Calculated properties

According to r2SCAN with HSE06 band edges, a Lu antisite on the Ba site (LuBa) in orthorhombic BaLu2O4 in Pnma (in the growth limit that most favours this defect) (remark: further charges may be stable) has a midgap formation energy of -0.09 eV.
At the DFT (PBEsol) level, rhombohedral copper aluminium ditelluride (CuAlTe2) in R3m (+4.5% uniaxial deformation along [1-100]) shows a minimum optical phonon frequency ω_min at the Γ point (imaginary modes negative) of 37.65 cm^-1.
At the r2SCAN meta-GGA level, tetragonal Cu3Sn in I4/mmm shows a mean atoms-in-molecules (AIM) charge on Cu of -0.07 e and a mean atoms-in-molecules (AIM) charge on Sn of 0.21 e.
According to Meep, on r2SCAN+U with the gap of HSE06, PdCr2O6 in Pnnm has a wire-grid polarisation extinction ratio for 248 nm light of 42.0 dB and a wire grid polarizer transmission (248 nm) of 43 %.
According to r2SCAN meta-GGA, tetragonal NbW4Cr in P4/mmm has a bulk resistivity times mean free path along the axis where the product is largest of 10.6 ×10⁻¹⁶ Ω m².
At the r2SCAN+rVV10 level, a (110)-oriented tetragonal Hf3Mn2Pd surface in P4/mmm (thickness t = 6.7 Å) (remark: doubtful: it includes the strain energy of another functional's geometry) shows a surface formation energy of 2.11 J/m².
According to r2SCAN+rVV10 with HSE06 band edges, As2Te3(100)/CaF2(111) has a barrier height for holes going from As2Te3 to CaF2 of 4.78 eV and a barrier height for electrons going from CaF2 to As2Te3 of -4.05 eV.
According to r2SCAN + spin-orbit coupling, MgTaCoIr in F-43m has a MAE per unit volume of -3.08 MJ/m³ and a magnetocrystalline anisotropy energy of -1.1 meV per magnetic atom.
At the r2SCAN+U level, rhombohedral MnGe(SO4)3 in R3c shows a number of electrons in occupied 3d states per Mn atom of 5.1, a manganese 3d band centre (filled states only, valence band top at zero) of -1.54 eV, a number of electrons in occupied 4s states per Ge atom of 0.6, a germanium 4s band centre (filled states only, valence band top at zero) of -11.45 eV, a number of electrons in occupied 4p states per Ge atom of 1.1 and a germanium 4p band centre (filled states only, valence band top at zero) of -8.52 eV.
At the r2SCAN meta-GGA level, hexagonal BaMg3Rh2 in P6/mmm shows a plasma energy ħω_p of 3.52 eV, a Fermi-surface rms average of v_F of 5.15 ×10⁵ m/s, a ρ·λ of 22.2 ×10⁻¹⁶ Ω m², an ω_p,min of 2.53 eV, a maximum plasma frequency of 4.93 eV and a ρ × λ (best axis) of 12.5 ×10⁻¹⁶ Ω m².
According to r2SCAN meta-GGA, BSi2As in I-42d (+1.5% biaxial strain in the (001) plane, other dimensions held) (remark: without LO-TO splitting) has a maximum zone-center phonon frequency (no LO-TO splitting) of 725 cm^-1.
At the r2SCAN meta-GGA level, La5Sc in Cmmm shows a D(E_F) of 1.16 per eV per atom.
According to r2SCAN meta-GGA, hexagonal CaNi5 in P6/mmm has a reflectivity at 450 nm of 54 %, a reflectivity at 550 nm of 61 %, a reflectivity at 633 nm of 63 % and a reflectivity at 650 nm of 63 %.
At the r2SCAN meta-GGA level, tetragonal Sr2MgIr3Sb4 in P-4m2 shows a width of the hyperbolic frequency range of 0.00 eV and a mean ε2 over 800–2500 nm (interband only, no Drude term) of 26.
At the r2SCAN meta-GGA level, cubic NbCrMnGa in F-43m shows a plasma energy ħω_p of 0.46 eV, a Fermi-surface rms average of v_F of 2.83 ×10⁵ m/s, a ρ·λ of 756 ×10⁻¹⁶ Ω m² and a degree of spin polarization of the current of -96 %.
According to r2SCAN meta-GGA, hexagonal Hf2NiAs2 in P63/mmc has a ratio of absorption cross-section to particle volume for a small sphere suspended in water at wavelengths of 400 to 700 nm of 14 μm²/μm³ and a ratio of absorption cross-section to particle volume for a small sphere suspended in water at wavelengths of 700 to 1350 nm of 4.5 μm²/μm³.
According to HSE06 + spin-orbit coupling, diamond cubic elemental silicon in Fd-3m has an undoped thermopower S at 600 K with relaxation time inversely proportional to the DOS of -58 uV/K and an undoped thermopower S at 900 K with relaxation time inversely proportional to the DOS of -12 uV/K.
According to r2SCAN meta-GGA, Mg6ZnIn12 in R-3 has a plasma energy ħω_p of 5.88 eV, a Fermi-surface rms average of v_F of 8.51 ×10⁵ m/s, a ρ·λ of 12.9 ×10⁻¹⁶ Ω m², an ω_p,min of 5.79 eV, a maximum plasma frequency of 6.06 eV and a ρ × λ (best axis) of 12.5 ×10⁻¹⁶ Ω m².
At the r2SCAN with HSE06 band edges level, a P monovacancy (VP) in tetragonal MgP2 in P43212 (8b site (0.02, 0.02, 0.63)) shows a ZPL energy for hole capture by the 0 charge state of 1.13 eV, a lattice reorganization energy λ (h⁺ capture, initial q = 0) of 0.64 eV, a mean phonon energy ħω for hole capture at q = 0 of 19 meV, a lower bound on the Huang–Rhys factor S for hole capture in charge state 0 of 33.0, a classical activation energy for non-radiative capture of a hole by the defect with charge 0 of 0.10 eV and an emission peak energy for radiative hole capture in charge state 0 of 0.50 eV.
According to r2SCAN meta-GGA, hexagonal TmZnGa in P63mc (remark: 4f levels left out) has a calculated band gap of 0.00 eV.
At the r2SCAN+rVV10 level, orthorhombic La4SnSe2S in Imma shows a number of electrons in occupied 5d states per La atom of 2.0, a number of electrons in occupied 4f states per La atom of 0.2, an occupied La 4f band centre relative to E_F of -2.09 eV, a number of electrons in occupied 5s states per Sn atom of 1.3, an occupied Sn 5s band centre relative to E_F of -6.98 eV and a number of electrons in occupied 5p states per Sn atom of 2.9.
At the r2SCAN+rVV10 level, ZrGe(001) grown on GeSe(100) (remark: this method failed a lab check: work of separation) shows an interface separation energy of 1.15 J/m².
According to r2SCAN+rVV10, Tl2SrCaCl6 in R3 has a Ca–Cl nearest-neighbor distance of 2.70 Å, a Sr–Cl nearest-neighbor distance of 2.84 Å and a Tl–Cl nearest-neighbor distance of 3.17 Å.
At the PBE0+SOC level, K2C4N4IBr in C2/m shows a calculated band gap of 6.44 eV.